First-principles data

| formula | space group | functional | result |
|---|---|---|---|
| Ca3Pb6BiSb2 | C2/m | HSE06 | cell volume V (24 atoms) 713.5 Å³ |
| MoTe4Br | P-1 | PET-OMat-S+D3(BJ) (machine-learned potential) | cell volume V 345.4 Å³; number of formula units Z 2 |
| MoAl5 | R-3c | r2SCAN | cell volume V (hexagonal axes, Z = 6) 545.8 Å³ |
| MgPd4Zn5 | P4/mmm | r2SCAN | cell volume V 144.9 Å³; number of atoms in the cell 10 |
| InB5As6 | Amm2 | rev-vdW-DF2 | cell volume V (24 atoms) 476.2 Å³ |
| CaTaN2 | R-3m | PBEsol | cell volume V (hexagonal axes, 12 atoms) 141.5 Å³; volume per atom 11.79 Å³ |
| Sc6As4TeS | C2/m | HSE06 | cell volume V 495.7 Å³; number of formula units Z 2 |
| C5H9Al3FN2O12P3 | P-1 | r²SCAN+rVV10 | cell volume V 742.7 Å³; number of atoms in the cell 70; volume per atom 10.61 Å³ |
| Ba2In | I4/mcm | PET-MAD-S 1.6 (machine-learned potential) | cell volume V (Z = 4) 575.2 Å³ |
| B2 IrAl | - | r2SCAN | cell volume V 26.80 Å³; number of atoms in the cell 2; volume per atom 13.40 Å³ |
| Ti6GaSn2 | P-62m | HSE12s | cell volume V 161.1 Å³; number of formula units Z 1 |
| Mg3ZnSe4 | Amm2 | PBEsol | cell volume V 402.8 Å³; number of formula units Z 2; volume per atom 25.17 Å³ |